DFT results

According to r2SCAN+rVV10, C10H6Cl4GaNSe2 (space group P-1) has a unit-cell volume (48 atoms) of 701.8 Å³ and a volume per atom of 14.62 Å³.
At the r²SCAN level, La2PtSn2 (space group C2/m, #12) shows a unit cell volume (20 atoms) of 550.2 Å³ and a volume per atom of 27.51 Å³.
According to r²SCAN, γ′-Fe4N (space group Pm-3m) has a volume of the unit cell of 54.50 Å³ and a number of atoms in the cell of 5.
According to PET-OMAD-S (machine-learned potential), Cs2TlAsBr6 (space group Fm-3m, #225) has a unit cell volume (40 atoms) of 1461 Å³.
According to AM05, VGeAl (space group Fdd2, #43) has a volume of the conventional unit cell of 342.2 Å³ and a number of formula units Z of 8.
According to r²SCAN, Ni4CuAl (space group P-1, #2) has a volume of the unit cell (12 atoms) of 132.1 Å³.
At the r²SCAN level, Ba4Mg3Ga (space group P4/mmm, #123) shows a unit cell volume of 316.6 Å³ and a number of formula units Z of 1.
At the LDA level, TaP2 (space group P-1, #2) shows a volume of the unit cell of 91.93 Å³, a number of formula units Z of 2 and a volume per atom of 15.32 Å³.
According to PET-MAD (a learned potential that was trained on r2SCAN), at its own relaxed structure and not DFT's, C15 LuAl2 has a unit-cell volume (Z = 8) of 459.8 Å³.
At the MACE-MPA-0 (machine-learned potential) level, In3WTe2 (space group I4/mmm, #139) shows a unit cell volume of 351.3 Å³ and a number of atoms in the cell of 12.
At the GGA-PBEsol level, TiNbO4 (space group I41md) shows a volume of the conventional unit cell (Z = 4) of 265.1 Å³.
At the r²SCAN level, Hf2CoNiGe4 (space group Pm) shows a unit-cell volume (Z = 1) of 123.0 Å³.
According to SevenNet-l3i5 (machine-learned potential), Ti2CAs (space group P63/mmc, #194) (remark: doubtful: it relaxed to a cell whose proportions differ from the given one's by over 8%) has a unit cell volume (8 atoms) of 106.3 Å³.
At the HSE level, NaLi3Be2Te4 (space group Cm, #8) shows a unit cell volume of 459.9 Å³, a number of formula units Z of 2 and a volume per atom of 22.99 Å³.
According to PET-MAD-S 1.6 (machine-learned potential), wurtzite SnC has a conventional cell volume (4 atoms) of 64.27 Å³.
At the r2SCAN+SOC level, Nb2TaTiSi2 (space group Immm) shows a unit cell volume (Z = 2) of 193.8 Å³ and a volume per atom of 16.15 Å³.
According to GGA-PBE, Co2PtPd (space group P4mm) has a unit cell volume of 161.1 Å³, a number of formula units Z of 3 and a volume per atom of 13.43 Å³.
According to PW91, Ca2Sb (space group I4/mmm, #139) has a unit cell volume (Z = 4) of 380.8 Å³.
According to HSE, Y6Pd2LiZn3 (space group I4mm) has a volume of the unit cell of 547.4 Å³ and a number of formula units Z of 2.
According to r2SCAN+rVV10, Rb2O2 (space group Immm, #71) has a volume of the unit cell of 172.2 Å³ and a number of atoms in the cell of 8.
At the r²SCAN level, TaNb2Mo3 (space group Cmmm, #65) shows a volume of the unit cell (12 atoms) of 200.0 Å³.
At the r2SCANh level, Ba4Zr3PbO12 (space group Im-3m, #229) shows a unit-cell volume of 597.5 Å³ and a number of formula units Z of 2.
According to CHGNet 0.3.0 (machine-learned potential), AlBiFe2O6 (space group R3, #146) has a unit-cell volume (hexagonal axes) of 343.4 Å³ and a number of atoms in the cell of 30.
At the r²SCAN level, NbS2F2 (space group P-1, #2) shows a unit cell volume (10 atoms) of 174.7 Å³ and a volume per atom of 17.47 Å³.
According to LDA, Ti2SiGe (space group Pmma) has a conventional cell volume of 131.7 Å³, a number of formula units Z of 2 and a volume per atom of 16.47 Å³.
At the GGA-PBE level, NbN (space group P63mc, #186) shows a unit cell volume (Z = 2) of 52.99 Å³.
At the r2SCAN+rVV10 level, Cu2ZnSiSe4 (space group I-4, #82) shows a unit-cell volume of 333.6 Å³ and a number of atoms in the cell of 16.
According to GGA-PBEsol, Sc4GaN5 (space group R-3m, #166) has a unit cell volume (hexagonal axes) of 323.6 Å³, a number of formula units Z of 3 and a volume per atom of 10.79 Å³.
At the HSE level, delta-TiCu shows a conventional cell volume (Z = 1) of 28.59 Å³.
At the PET-MAD-S 1.6 (machine-learned potential) level, Be2Zn2STe3 (space group Pmm2) shows a conventional cell volume (8 atoms) of 185.5 Å³.
According to r²SCAN, AlB2-type CaSi2 has a volume of the unit cell of 61.08 Å³, a number of atoms in the cell of 3 and a volume per atom of 20.36 Å³.
At the GGA-PBE level, Li2SrTa2Te7 (space group I4/mmm) shows a unit cell volume (Z = 2) of 698.4 Å³ and a volume per atom of 29.10 Å³.